Calculated properties

orthorhombic RuPtAl2 intermetallic in Pmmm / r²SCAN / unit cell volume: 54.72 Å³ / number of formula units Z: 1 / volume per atom: 13.68 Å³
CaBe2N2 in I4/mcm / GGA-PBEsol / unit cell volume (20 atoms): 206.9 Å³
monoclinic Rb3IrBr6 (rubidium iridium bromide) in P2_1/c / r2SCAN+rVV10 / unit cell volume (Z = 2): 684.0 Å³ / volume per atom: 34.20 Å³
trigonal Al2B6N5P3 in P3m1 / r²SCAN / unit-cell volume (16 atoms): 149.0 Å³ / volume per atom: 9.312 Å³
Co3Ni2Si10 in R-3m / PET-OMat-S (machine-learned potential) / unit cell volume (hexagonal axes): 581.2 Å³ / number of atoms in the cell: 45
SrLi2Pd in Cmcm / MACE-MPA-0 (machine-learned potential) / conventional cell volume (Z = 4): 386.7 Å³
CuAu-I-type MnPd / r²SCAN / conventional cell volume (2 atoms): 29.38 Å³
tetragonal Cs3WF6 (cesium tungsten fluoride) in P4/mnc / r2SCAN+U / cell volume V (Z = 2): 447.4 Å³